{"formula": "NbMo2Ge6", "sg": "C222", "xc": "r2SCAN", "shear modulus G [GPa]": 120, "E [GPa]": 290, "Poisson's coefficient ν": 0.21, "mass density [g/cm³]": 8.63, "bulk modulus (K) [GPa]": 166, "universal anisotropic index": 0.05}
{"formula": "Rh3P2", "sg": "P-4m2", "xc": "r2SCAN", "imaginary part of the interband dielectric function at 3 eV": 20, "imaginary part of the interband dielectric function at 5 eV": 9.5}
{"formula": "Ag2IrO5", "sg": "C2/c", "xc": "r2SCAN", "plasma energy ħω_p [eV]": 2.55, "vF,rms [×10⁵ m/s]": 2.72, "ρλ [×10⁻¹⁶ Ω m²]": 22.5, "lowest free-carrier plasma energy [eV]": 1.02, "largest principal plasma frequency [eV]": 3.20, "best-axis ρλ [×10⁻¹⁶ Ω m²]": 14.8}
{"formula": "platinum disulphide", "sg": "R-3m", "xc": "r2SCAN+rVV10", "formation energy from the elements [eV atom⁻¹]": -0.44, "measured": "PtS2 (P-3m1): formation enthalpy = -26.64 kcal/mol, or -0.3851 eV/atom (298 K)"}